Simulation summary

Calculations on Al$_{2}$In$_{2}$BAs$_{2}$P$_{3}$ (#8) with hybrid DFT (HSE06) yield an energy of mixing ΔE$_{mix}$ (reference states: In$_{2}$Al$_{2}$BP$_{5}$ and In$_{2}$Al$_{2}$BAs$_{5}$, both in space group Cm) of -13.18 meV per atom.